Task: estimate the r2SCAN result for a (110)-oriented surface of orthorhombic yttrium manganese silicide (YMn4Si2) [Cmmm] (t_film = 14.7 Å).
Answer: density of states within about 0.2 eV of the Fermi energy 0.761 states/eV per atom